Computed values

Compound	Space group	System	Theory	Remark	Result
YPd2Cu2Ag	Imm2	-	r2SCAN meta-GGA	-	interband imaginary permittivity ε″ at 3 eV 9.2; interband imaginary permittivity ε″ at 5 eV 6.7
MgSn4ZnO6	-	sheet	vdW-DF2	doubtful	E_vac − E_CBM 3.1 eV
β-(AlxGa1−x)2O3 (x = 0.25)/β-(AlxGa1−x)2O3 (x = 0.75) heterostructure, coherently strained to (010)-oriented β-Al1.25Ga0.75O3	-	-	a dielectric-dependent hybrid + SOC	-	conduction band step from the first layer to the second layer 1.066 eV; calculated band gap Eg of the first layer 5.708 eV; calculated band gap Eg of the second layer 7.003 eV
monoclinic RbTaO3	-	Ba_Rb center, 4i site at (0.34, 0, 0.26), under the growth conditions most favorable for the defect	r2SCAN with HSE06 band edges	further charges may be stable	charge-state +1 formation energy (EF at the VB maximum) -3.47 eV
Tl2CS3	#15	-	HSEsol	-	calculated energy gap 2.5 eV
CuGa2AsSe2	#119	-	HSE06 + SOC	-	equilibrium electron-hole pair density of the undoped crystal at 600 K 3.5e+15 per cm³; equilibrium electron-hole pair density of the undoped crystal at 900 K 1.1e+17 per cm³
Ba6Bi3O2(101) slab	#139	terminated by Ba over O	r2SCAN+rVV10	-	mean tensile surface stress (τ11 + τ22)/2 0.6 N/m
Ag2AlTe3	Cc	-	r2SCAN+rVV10	-	plasma frequency ωp 2.26 eV; rms band velocity at the Fermi level 3.39 ×10⁵ m/s; interconnect figure of merit ρλ 34.9 ×10⁻¹⁶ Ω m²; lowest plasma frequency ωp 1.95 eV; largest principal plasma frequency 2.63 eV; product of resistivity and electron mean free path along the most favourable axis 25.0 ×10⁻¹⁶ Ω m²
SmAgAs2	#62	-	r2SCAN meta-GGA	-	free-carrier plasma energy without interband screening 2.36 eV; minimum unscreened plasma energy over polarizations 0.76 eV; lowest plasmon excitation energy 14.94 eV; percentage of solar radiation absorbed by an opaque slab 53 %; visible light transmittance of a 10 nm film 23 %; width of the photon-energy range with hyperbolic dispersion 0.02 eV
SnPtS2Se2	#8	free-standing 2D crystal, thickness of 2 layers	HSE06+D3	-	energy of cleavage 0.3 J m⁻²
HfZrGa	#69	-	r2SCAN meta-GGA	-	mean interband ε″ (800–2500 nm) 30
Rb2ThPbSeS3	#6	-	GGA-PBEsol	-	Debye temperature (elastic) 208.7 K